Simulation summary

r2SCAN run on Zr5Ge2Si2 [Cmce] finished: N_4d(E_F) of Zr in states/(eV·Zr atom) = 0.90, N_4s(E_F) of Ge in states/(eV·Ge atom) = 0.014, N_4p(E_F) of Ge in states/(eV·Ge atom) = 0.21, N_3p(E_F) of Si in states/(eV·Si atom) = 0.10
HSE06 run on Bi3CuS5 [C2/m] finished: theoretical minimum vertical gap between the valence and conduction bands = 0.76 eV, theoretical E_g (with SOC) = 0.35 eV, theoretical lowest direct energy gap with spin–orbit effects = 0.37 eV
r²SCAN+rVV10 run on Ag2CdSiTe2Se2 [C2] finished: inverse volume compressibility = 44.5 GPa
r2SCAN run on CaY2Pd3Al3 [Amm2] finished: energy width ΔE of the hyperbolic window = 0.00 eV, ⟨ε_2^inter⟩ (800–2500 nm) = 34
AFQMC on cohesion (with the RPA's size correction) run on ecandrewsite (ZnTiO3) finished: AFQMC atomization energy per atom = 5.491 eV per atom, correlation share of E_coh = 42 %
r²SCAN+D3(BJ) run on CH8N4O4Te [P-1], -1% biaxial strain in the (100) plane finished: m_e* = 0.98 m0
r2SCAN run on chalcopyrite BeSnN2, at 300 K finished: size of cubic forces relative to harmonic forces in per cent for classical thermal motion = 14, percent 4-phonon contribution to τ⁻¹ of heat-carrying phonons = 2, percentage contribution of tunneling to thermal conductivity = 1
WC run on Ti3In [I4/mmm] finished: DOS near E_F (about ±0.2 eV) = 0.980 states/eV per atom, average Fermi velocity = 2.397 10⁵ m/s
SCAN run on RbAlO2 [I-42d] (remark: doubtful: it includes the strain energy of another functional's geometry) finished: E_f = -2.9 eV per atom
HSE06 run on HfZrO4 [Pc], Sr_Hf-V_O pair, an ordered alloy finished: (0/1-) acceptor level above the valence band = 4.22 eV, (0/1-) acceptor level below the conduction band = 1.36 eV, (1-/2-) double acceptor level above the valence band = 4.79 eV, (1-/2-) double acceptor level below the conduction band = 0.80 eV, (2-/4-) transition level above the valence band = 5.37 eV, (2-/4-) transition level below the conduction band = 0.21 eV
HSE06 run on Ca2N2F [C2/c] finished: lowest zone-center optical phonon frequency (negative if imaginary) = 135.8 cm⁻¹
r2SCAN run on Y2IrZn [Fm-3m] finished: absorption cross section per unit volume of a small sphere in water from 400 to 700 nm = 19 μm²/μm³, absorption cross section per unit volume of a small sphere in water from 700 to 1350 nm = 8.3 μm²/μm³